Calculations on a film of Sr on amorphous HfSiO4 with r²SCAN with HSE06 band edges (remark: a learned potential made the glass; doubtful) yield a p-type Schottky barrier of 5.153 eV. Calculations on MgZnGe2As4 (I-4, No. 82) with PBEsol+D3(BJ) yield a theoretical bandgap of 0.41 eV. Calculations on the (100) facet of U2Ir2Sn (P4/mbm, No. 127) (half a plane of Sn termination above Ir) with r2SCAN meta-GGA yield a local magnetic moment of the topmost U atoms of 1.94 μ_B. Calculations on a monoclinic CuAl(001)/β-Mo2N(001) stack with r²SCAN+rVV10 yield an ideal work of separation of 2.73 J m⁻², a shortest interfacial contact distance of 2.07 Å and a contact potential difference Φ(film) − Φ(substrate) of 0.69 eV. With r²SCAN+rVV10, we obtain for K2Pd3Te4 (Fmmm, No. 69) a DOS effective mass md* of the conduction band of 0.70 mₑ, an effective density of states at the conduction band edge at 300 K of 1.5e+19 cm⁻³, an energy distance from the lowest conduction band to the next of 1.05 eV, a valence-band hole effective mass of 0.63 mₑ, a density-of-states mass md* for holes of 0.96 mₑ and an effective valence band density of states (300 K) of 2.4e+19 cm⁻³. With r2SCAN meta-GGA, we obtain for Rh2In (Pnma, No. 62) a ΔEf of -0.25 eV atom⁻¹. Calculations on amorphous Se55Sb25Ge10Te10 with r²SCAN+rVV10 (remark: a learned potential made the glass; this method failed its lab check; its conductivities tend to be low) yield an Allen-Feldman thermal conductivity at 100 K of 0.134 W m-1 K-1, an Allen-Feldman thermal conductivity at 150 K of 0.141 W m-1 K-1, an Allen-Feldman thermal conductivity at 200 K of 0.145 W m-1 K-1, an Allen-Feldman thermal conductivity at 250 K of 0.146 W m-1 K-1, an Allen-Feldman thermal conductivity at 400 K of 0.148 W m-1 K-1 and an Allen-Feldman thermal conductivity at 500 K of 0.148 W m-1 K-1. With HSE06 hybrid DFT, we obtain for Ti2MoPd (P4/mmm, No. 123) a lowest zone-center optical phonon frequency (negative if imaginary) of 94.54 cm⁻¹.